BEEF-vdW predicts that Hf7AlN2 [Fm-3m] has a volume of the unit cell of 712.4 Å³, a number of atoms in the cell of 40 and a volume per atom of 17.81 Å³.
PET-OMAD-S (machine-learned potential) predicts that In4AlAsSb4 [R3m] has a unit cell volume (hexagonal axes) of 964.9 Å³ and a number of formula units Z of 3.
TM gives Pb3Sn2SeTe4 [R-3m] a cell volume (hexagonal axes, Z = 3) of 949.9 Å³.
DFT-r2SCAN gives the potassium manganese bromide KMnBr6 [R-3] a unit cell volume (hexagonal axes, 24 atoms) of 778.4 Å³.
SCAN+rVV10 gives intermetallic LaPtNiSn [R3m] a unit cell volume (hexagonal axes, Z = 3) of 253.0 Å³.
revPBE gives CsNaHI [P4mm] a volume of the unit cell (4 atoms) of 164.2 Å³ and a volume per atom of 41.05 Å³.
DFT (LDA) gives the zirconium chromium nitride ZrCrN2 [P4/mmm] a volume of the conventional unit cell of 41.12 Å³ and a number of atoms in the cell of 4.
r2SCAN+U predicts that WSCl2 [I-4m2] has a cell volume (Z = 8) of 1027 Å³ and a volume per atom of 32.09 Å³.
rigid-ion Morse (force field) gives SnGeSiO6 [P2] a unit-cell volume of 161.9 Å³, a number of formula units Z of 1 and a volume per atom of 17.99 Å³.
r2SCAN+rVV10 predicts that Be2Ge3As2Te [P-4m2] has a unit cell volume of 168.2 Å³ and a number of atoms in the cell of 8.
DFT-r2SCAN predicts that Y2ScMg [Imm2] has a conventional cell volume of 226.8 Å³ and a number of formula units Z of 2.
MACE-MPA-0 (machine-learned potential) predicts that iridium monoboride [Pnma] has a unit cell volume of 89.08 Å³ and a number of formula units Z of 4.
r2SCAN+rVV10 gives Au2(SO4)3 [P-1] a volume of the conventional unit cell (34 atoms) of 610.6 Å³.
DFT-HSE06 gives In6N2P2SbAs [P1] a conventional cell volume of 280.3 Å³ and a number of atoms in the cell of 12.
vdW-DF2 predicts that Ca2HgZnS4 [R3m] has a unit-cell volume (hexagonal axes) of 673.6 Å³ and a number of formula units Z of 3.
DFT-r2SCAN gives the vanadium cobalt ruthenium silicide VCoRuSi [F-43m] a unit cell volume (16 atoms) of 194.9 Å³.
HSEsol gives Rh7Ag [Fm-3m] a unit cell volume (32 atoms) of 434.2 Å³.
DFT-HSE06 predicts that garnet-type Ca3Zn3Te2O12 has a unit cell volume (Z = 8) of 2000 Å³.
DFT-PBEsol gives Au4Sn2BiSb [I-4m2] a volume of the unit cell of 370.9 Å³ and a number of atoms in the cell of 16.
r2SCAN+rVV10 predicts that Li3SiTe3 [C2/m] has a unit cell volume (28 atoms) of 724.9 Å³ and a volume per atom of 25.89 Å³.
DFT-r2SCAN predicts that cadmium telluride [Cm] has a conventional cell volume (Z = 6) of 423.2 Å³.
DFT-PBEsol gives Si2TiO6 [I4/mmm] a unit-cell volume of 149.1 Å³, a number of formula units Z of 2 and a volume per atom of 8.284 Å³.
DFT-PBEsol predicts that RbO3I [R3m] has a unit-cell volume (hexagonal axes) of 269.8 Å³, a number of formula units Z of 3 and a volume per atom of 17.99 Å³.
DFT-r2SCAN gives K6B2Sb3As [P1] a unit cell volume of 426.7 Å³, a number of formula units Z of 1 and a volume per atom of 35.56 Å³.
PET-OMAD-S (machine-learned potential) predicts that Co2NiSi6 [I4/mmm] has a cell volume (Z = 2) of 226.6 Å³.
DFT-r2SCAN gives Cd2SnSiAs4 [I-4] a unit cell volume of 417.6 Å³, a number of formula units Z of 2 and a volume per atom of 26.10 Å³.
DFT-HSE06 predicts that the barium lanthanum indium selenide BaLa2In2Se7 [Pbam] has a unit-cell volume of 667.7 Å³ and a number of formula units Z of 2.
DFT-r2SCAN gives wurtzite indium phosphide a volume of the conventional unit cell (4 atoms) of 102.9 Å³ and a volume per atom of 25.74 Å³.
r2SCAN+rVV10 gives (NH4)2S5 [P21/c] a conventional cell volume of 765.6 Å³ and a number of atoms in the cell of 60.
r2SCAN+D3 gives monoclinic copper germanium sulfide a unit-cell volume of 431.0 Å³ and a number of formula units Z of 4.
r2SCANh gives the nickel silicide NiSi64 [R-3m] a volume of the unit cell (hexagonal axes, Z = 3) of 3873 Å³ and a volume per atom of 19.86 Å³.
rev-vdW-DF2 gives colquiriite-type LiSAF a unit-cell volume (Z = 2) of 232.2 Å³ and a volume per atom of 12.90 Å³.